{"formula": "Ti5Ni4CuGaGe4", "sg": "R3m", "xc": "HSE06", "ΔHf [eV atom⁻¹]": -0.63}
{"formula": "TmWO3(PO4)", "sg": "P21", "xc": "r²SCAN+rVV10", "ΔHf [eV atom⁻¹]": -2.82}
{"formula": "BaSrGaGeN", "sg": "P21/m", "xc": "r²SCAN+rVV10", "ΔHf [eV atom⁻¹]": -0.80}
{"formula": "MgIn2Se4", "sg": "I-42m", "xc": "r²SCAN+D3(BJ)", "remark": "doubtful: it includes the strain energy of another functional's geometry", "ΔHf [eV atom⁻¹]": -0.92}
{"formula": "RbV2MoO8", "sg": "P-1", "xc": "r²SCAN+U", "ΔHf [eV atom⁻¹]": -2.26}
{"formula": "B6P2AsSb3", "sg": "P3m1", "xc": "HSE06", "ΔHf [eV atom⁻¹]": 0.13}
{"formula": "Y2MnRh4As3", "sg": "P-4m2", "xc": "r²SCAN", "ΔHf [eV atom⁻¹]": -0.95}
{"formula": "Ba3Mn2TaO9", "sg": "C2/m", "xc": "r²SCAN+U", "ΔHf [eV atom⁻¹]": -2.86}
{"formula": "K3Li4Lu7SnO16", "sg": "R3m", "xc": "HSE06", "ΔHf [eV atom⁻¹]": -2.77}
{"formula": "ZrRu2O6", "sg": "P-31m", "xc": "r²SCAN", "ΔHf [eV atom⁻¹]": -1.92}
{"formula": "Mn3Co4Si", "sg": "I4/mmm", "xc": "r²SCAN", "ΔHf [eV atom⁻¹]": -0.30}
{"formula": "TlMgFe2Cl8", "sg": "P-1", "xc": "r²SCAN+U+rVV10", "ΔHf [eV atom⁻¹]": -1.32}
{"formula": "Zn2VSe4", "sg": "I-4", "xc": "optPBE-vdW", "remark": "doubtful: it includes the strain energy of another functional's geometry", "ΔHf [eV atom⁻¹]": -0.55}
{"formula": "MgCd3Se3Te", "sg": "P3m1", "xc": "PBEsol", "ΔHf [eV atom⁻¹]": -0.66}
{"formula": "LaNpF6", "sg": "Amm2", "xc": "r²SCAN+U", "ΔHf [eV atom⁻¹]": -4.32}
{"formula": "InGeTe3", "sg": "P21/m", "xc": "r²SCAN+rVV10", "ΔHf [eV atom⁻¹]": -0.16}
{"formula": "BaYSn", "sg": "P4/nmm", "xc": "r²SCAN", "ΔHf [eV atom⁻¹]": -0.74}
{"formula": "LaAg3Zn", "sg": "Cm", "xc": "PET-OMat-S (machine-learned potential)", "ΔHf [eV atom⁻¹]": -0.24}
{"formula": "HgCd3Se4", "sg": "P-43m", "xc": "r²SCAN+rVV10", "ΔHf [eV atom⁻¹]": -0.60}
{"formula": "CsSnI3", "sg": "Pnma", "xc": "r²SCAN", "ΔHf [eV atom⁻¹]": -1.07}
{"formula": "SrMgRh", "sg": "P4/nmm", "xc": "r²SCAN", "ΔHf [eV atom⁻¹]": -0.31}
{"formula": "TlMnBr3", "sg": "Pnma", "xc": "HSEsol", "ΔHf [eV atom⁻¹]": -1.13}
{"formula": "Hf2TiCu2Zn5", "sg": "P4/mbm", "xc": "r²SCAN", "ΔHf [eV atom⁻¹]": -0.23}
{"formula": "KVTe2", "sg": "C2/m", "xc": "r²SCAN+rVV10", "ΔHf [eV atom⁻¹]": -0.83}